Task: estimate the BEEF-vdW result for MnAl2O4 spinel (space group Fd-3m, #227).
Answer: unit cell volume (56 atoms) 570.1 Å³

Q: What does vdW-DF3-opt1 give for GeCd2Zn3O6 (space group R3, #146)?
A: The cell volume V (hexagonal axes) is 483.4 Å³ and the number of atoms in the cell is 36.

Task: estimate the PBEsol result for Fe2NiPtGe8 (space group Immm, #71).
Answer: volume of the unit cell 419.9 Å³, number of formula units Z 2 and volume per atom 17.50 Å³

Q: What does r2SCAN+SOC give for RhAsSe (space group P213)?
A: The volume of the conventional unit cell (Z = 4) is 212.7 Å³.

Task: estimate the MACE-MPA-0 (machine-learned potential) result for Na4UO5 (space group I4/m, #87).
Answer: volume of the conventional unit cell (20 atoms) 278.6 Å³

Task: estimate the PBEsol result for Rh4CoAl3 (space group P3m1, #156).
Answer: unit cell volume 106.2 Å³ and number of atoms in the cell 8

Task: estimate the r2SCAN+D4 result for LiCd2Cl5 (space group P3m1, #156).
Answer: unit-cell volume (8 atoms) 192.6 Å³

Q: What does PBEsol give for YScGa2N4 (space group R3m, #160)?
A: The cell volume (hexagonal axes) is 265.8 Å³, the number of atoms in the cell is 24 and the volume per atom is 11.08 Å³.

Q: What does r2SCAN+rVV10 give for KMn4AsTe3 (space group Cmcm, #63)?
A: The unit cell volume is 1087 Å³, the number of atoms in the cell is 36 and the volume per atom is 30.19 Å³.

Q: What does r2SCAN give for Ti3Nb (space group Cmcm, #63)?
A: The unit cell volume is 282.9 Å³ and the number of formula units Z is 4.

Task: estimate the LDA result for Ti2GaN (space group R3m, #160).
Answer: unit cell volume (hexagonal axes) 148.3 Å³ and number of formula units Z 3

Q: What does SevenNet-l3i5 (machine-learned potential) give for LiNaPb2Cl6 (space group R3, #146)?
A: The volume of the conventional unit cell (hexagonal axes) is 841.1 Å³, the number of formula units Z is 3 and the volume per atom is 28.04 Å³.

Task: estimate the MACE-MPA-0 (machine-learned potential) result for ZrGe (space group P63/mmc, #194) (remark: doubtful: it relaxed to a cell whose proportions differ from the given one's by over 8%).
Answer: cell volume V (4 atoms) 81.94 Å³

Q: What does r2SCAN+D3(BJ) give for Ba4SnPbO8 (space group Cmmm, #65)?
A: The volume of the unit cell (28 atoms) is 474.7 Å³.

Q: What does HSE06 give for Zr2RhCo (space group Cmcm, #63)?
A: The unit cell volume (16 atoms) is 272.8 Å³.

Task: estimate the HSEsol result for LuZn8Co15S32 (space group R-3m).
Answer: unit-cell volume (hexagonal axes) 2626 Å³ and number of atoms in the cell 168